Calculated properties

formula	space group	method	remark	net magnetic moment [μB/formula unit]
CuCr2S4	P2/m	DFT (LDA)	other calculations of this phase find no net moment	5.06
Rb2TiO3	Cmce	r2SCAN+rVV10	-	0.00